First-principles data

| Compound | Symmetry | Case | Theory | Result |
|---|---|---|---|---|
| bcc Mg | - | (100)-oriented surface, top layer Mg, then Mg | DFT-r2SCAN | vertical relaxation of surface magnesium (negative towards the centre of the slab) -0.01 angstrom |
| EuBN2 | R-3c | (10-11) surface, ending in half a plane of N over BN, Eu, EuBN2, Eu, BN, 2 N and BN | DFT-r2SCAN | vertical relaxation of surface nitrogen (negative towards the centre of the slab) -0.30 angstrom |
| LaAg2Si2 | I4/mmm | (112) surface, ending in Si over LaAg2 | DFT-r2SCAN | vertical relaxation of surface silicon (negative towards the centre of the slab) 0.01 angstrom |
| SbO<sub>2</sub> | Pnna | (011)-oriented surface, top layer 0.5 O (out of 2 O), then half a layer of Sb, 1.5 O (out of 2 O) and Sb | DFT-r2SCAN | vertical relaxation of surface oxygen (negative towards the centre of the slab) 0.69 angstrom |
| CuIrF6 | P-1 | (010) surface, ending in F over 2 F | DFT-r2SCAN | vertical relaxation of surface fluorine (negative towards the centre of the slab) 0.01 angstrom |
| BiCrO<sub>3</sub> | Pnma | (010)-oriented surface, top layer half a layer of BiO, then O | r²SCAN+U | vertical relaxation of surface bismuth (negative towards the centre of the slab) 0.05 angstrom; vertical relaxation of surface oxygen (negative towards the centre of the slab) -0.17 angstrom |
| YNi<sub>2</sub>B<sub>2</sub> | C2/c | (310)-oriented surface, top layer NiB<sub>2</sub>, then Y | DFT-r2SCAN | vertical relaxation of surface nickel (negative towards the centre of the slab) -0.14 angstrom |
| TiRu<sub>3</sub>O<sub>8</sub> | Immm | (110)-oriented surface, top layer half a layer of Ti, then O | DFT-r2SCAN | vertical relaxation of surface titanium (negative towards the centre of the slab) -0.45 angstrom |
| WRu<sub>3</sub> | Pm-3m | (111)-oriented surface, top layer WRu<sub>3</sub>, then WRu<sub>3</sub> | DFT-r2SCAN | vertical relaxation of surface tungsten (negative towards the centre of the slab) -0.15 angstrom; vertical relaxation of surface ruthenium (negative towards the centre of the slab) -0.07 angstrom |
| LaNi<sub>4</sub>Rh | Cmmm | (110)-oriented surface, top layer half a layer of LaNi, then Ni | DFT-r2SCAN | vertical relaxation of surface lanthanum (negative towards the centre of the slab) -0.32 angstrom; vertical relaxation of surface nickel (negative towards the centre of the slab) -0.17 angstrom |
| Zr<sub>5</sub>Pb<sub>3</sub>Sb | P6<sub>3</sub>/mcm | (11-22)-oriented surface, top layer Pb, then 2 Zr | DFT-r2SCAN | vertical relaxation of surface lead (negative towards the centre of the slab) 0.01 angstrom |
| rock-salt BaO | Fm-3m | (110) surface, ending in BaO over BaO | DFT-r2SCAN | vertical relaxation of surface barium (negative towards the centre of the slab) -0.03 angstrom; vertical relaxation of surface oxygen (negative towards the centre of the slab) -0.30 angstrom |
| MgCuSn | F-43m | (100) surface, ending in half a plane of Cu over MgSn | DFT-r2SCAN | vertical relaxation of surface copper (negative towards the centre of the slab) -0.30 angstrom |
| Rb<sub>2</sub>LiLa(BO<sub>3</sub>)<sub>2</sub> | P2<sub>1</sub>/c | (10-2)-oriented surface, top layer Li, then O | DFT-r2SCAN | vertical relaxation of surface lithium (negative towards the centre of the slab) -0.14 angstrom |
| Ba2SrSnSe4 | P2/m | (111) surface, ending in Ba2SrSnSe4 over Ba2SrSnSe4 | r²SCAN+rVV10 | vertical relaxation of surface selenium (negative towards the centre of the slab) -0.04 angstrom; vertical relaxation of surface strontium (negative towards the centre of the slab) -0.11 angstrom; vertical relaxation of surface barium (negative towards the centre of the slab) 0.05 angstrom; vertical relaxation of surface tin (negative towards the centre of the slab) -0.21 angstrom |
| LiLa<sub>2</sub>HO<sub>3</sub> | Immm | (001)-oriented surface, top layer O, then La | DFT-r2SCAN | vertical relaxation of surface oxygen (negative towards the centre of the slab) -0.08 angstrom |